Simulation summary

r²SCAN predicts that Ca3Ru4Ge4 in I-43m has an unscreened free-electron (Drude) plasma energy of 2.00 eV, a lowest plasmon excitation energy of 13.78 eV, a solar absorptance αs (opaque) of 48 %, a visible transmittance T_vis at a film thickness of 10 nm of 38 % and an average imaginary part of the interband relative permittivity (800–2500 nm) of 37.
r²SCAN predicts that BeSiPON3 in P21/m has a volume of 9 Å3/atom.
r²SCAN gives Ba2Ca3Si7 in P-62m a spectral position of the reflectivity minimum of 620 nm and a R_min at the reflectivity dip of 33 %.
r²SCAN gives Cs2Au3SnBi in R3m a net magnetization of 0.0 μB per atom.
HSE predicts that K2ZnCl4 in Pnma, no. 62 has a calculated smallest direct gap of 5.96 eV.
DFT-LDA predicts that a (100)-oriented surface of Sc3Ir2Cu in Cmmm, no. 65 (film 4.6 angstroms in thickness) has a density of states within about 0.2 eV of the Fermi energy of 0.793 states/eV per atom.
r²SCAN predicts that a (0001)-oriented surface of V2Mn4Al3 in P-3m1, no. 164 has a surface energy per unit area of 1.9 J/m^2.
r²SCAN+rVV10 gives La2ZnSnBi3 in P-4m2, no. 115 a density of states at the Fermi level of 0.41 per eV per atom.
r²SCAN+rVV10 with HSE06 band edges predicts that a Ni atom occupying a Mg lattice site in Mg3CdTe4 in P-43m, no. 215 (under the most favorable growth conditions for the defect) has a formation energy at the VBM for charge state +2 of 1.10 eV, a formation energy at the VBM for charge state +1 of 0.60 eV, a formation energy at the VBM for charge state 0 of 0.97 eV, a formation energy at the VBM for charge state -1 of 2.78 eV and a formation energy at the VBM for charge state -2 of 5.91 eV.
r²SCAN gives Pd3CuZn2 in P4/mmm a rigidity modulus of 40.0 GPa, a Young's modulus of 111 GPa, a Poisson coefficient of 0.39, a density ρ of 10.4 g/cc, an incompressibility K of 165 GPa and an AU of 13.
HSE12s gives a (100)-oriented surface of Ag3Cu4 in I4/mmm, no. 139 (film 5.7 angstroms in thickness) a calculated VBM–CBM gap of 0.0 eV.
GGA-PBEsol gives MnPt2Cu6 in C2/m (remark: not the ground state) a volume of 12 Å3/atom.
r²SCAN gives Sr3CaRhO6 in R-3c a root mean square atomic displacement (Sr, ∥ c, 298 K) of 0.075 Å, a root-mean-square displacement of strontium perpendicular to the c axis at 298 K of 0.076 Å, a root mean square atomic displacement (Ca, ∥ c, 298 K) of 0.064 Å, a root-mean-square displacement of calcium perpendicular to the c axis at 298 K of 0.077 Å, a root mean square atomic displacement (Rh, ∥ c, 298 K) of 0.054 Å and a root-mean-square displacement of rhodium perpendicular to the c axis at 298 K of 0.058 Å.
r²SCAN gives La3ScO6 in Ia-3 a bulk modulus B of 124 GPa.
r²SCAN predicts that the 193Ir Mössbauer spectrum of Fr2Na2IrO4 in C2/m has an average isomer shift relative to Ir metal of 1.72 mm/s.
r²SCAN+U predicts that La2NiRhO6 in P21/c has a net magnetization of 0.0 μB per atom.
r²SCAN predicts that Sr15Ca4Mg in P4/mmm, no. 123 has a Vzz(Mg) of 0.44 ×10²¹ V/m², an EFG asymmetry (Mg) of 0.00, a magnitude of CQ(Mg) of 2.10 MHz and a Mg NQR frequency ν_NQR (highest line) of 0.629 MHz.
r²SCAN+U+rVV10 predicts that NiSnF6·6H2O in R-3 has an O–H nearest-neighbor distance of 0.97 Å, a H–F nearest-neighbor distance of 1.75 Å, a Sn–F nearest-neighbor distance of 1.97 Å and a Ni–O nearest-neighbor distance of 2.04 Å.
r²SCAN+rVV10 gives MgAlPO in Cmc21 a density ρ of 2.41 g/cc, a formation energy ΔEcp relative to the most competing phases of 126 meV/atom and an E_coh per atom of 4.74 eV per atom.
PBEsol+DMFT gives Ca2PtNiN in P4/mmm a long-time d-shell moment in the paramagnet (maximum over sites) of 0.169 Bohr magnetons and a largest instantaneous d-electron local moment of 0.958 Bohr magnetons.
HSE predicts that Sr2PrInSe5 in Cmc2_1, no. 36 (remark: without spin-orbit coupling) has a density of states effective mass of holes calculated with the HSE06 hybrid functional of 2.42 m_0, a m*_DOS,e (HSE06) of 0.27 m_0, a p-type Fermi surface complexity factor calculated with the HSE06 hybrid functional of 1.8, a HSE06 hole effective mass along the lightest direction of 0.93 m_0, a mh* in the heaviest direction (HSE06) of 5.92 m_0 and a minimum vertical separation between the two highest valence bands near the VBM (HSE06) of 0.00 eV.
the Boltzmann equation for a metal (r²SCAN, scaled by Ziman's formula, with PBEsol's spin-orbit correction) gives Sc3Pd7Au2 in P4/mmm, no. 123 (spin-orbit: if heavy) a ρph(77 K) from Ziman's formula (r2SCAN, with any SOC correction) of 0.93 μΩ cm.
r²SCAN gives Ca2Mn2Zn15 in R-3m a density of states at the Fermi level of 0.35 per eV per atom.
r²SCAN with HSE06 band edges predicts that an In self-interstitial in Y3InO6 in R-3, no. 148 (under the most favorable growth conditions for the defect) has a formation energy at the VBM for charge state +3 of -4.95 eV, a formation energy at the VBM for charge state +2 of -1.37 eV, a formation energy at the VBM for charge state +1 of 1.67 eV, a formation energy at the VBM for charge state 0 of 5.39 eV, a formation energy at the VBM for charge state -1 of 8.85 eV and a formation energy at the VBM for charge state -2 of 13.04 eV.